Ra$_{2}$MgO$_{3}$ (#71)
functional: r²SCAN+rVV10
cell volume V (12 atoms): 226.1 Å³

AgSnSb (#156)
functional: GGA-PBEsol
cell volume V (3 atoms): 72.45 Å³
volume per atom: 24.15 Å³

Cd$_{6}$HgS$_{3}$Te$_{4}$ (#160)
functional: Stillinger-Weber (force field)
cell volume V (hexagonal axes): 1250 Å³
number of formula units Z: 3

Mg$_{6}$CoGe$_{2}$H$_{6}$ (#164)
functional: r²SCAN
cell volume V (Z = 1): 191.8 Å³

Zr$_{6}$Ti$_{4}$AgAu (#139)
functional: GGA-PBEsol
cell volume V (24 atoms): 465.3 Å³
volume per atom: 19.39 Å³

RbCaIrH6 (F-43m)
functional: r²SCAN+SOC
cell volume V (Z = 4): 463.4 Å³

Ca$_{2}$AgSn$_{2}$ (#127)
functional: r²SCAN
cell volume V (Z = 2): 272.6 Å³
volume per atom: 27.26 Å³

Sr$_{2}$AuAs (#225)
functional: r²SCAN+rVV10
cell volume V (Z = 4): 432.3 Å³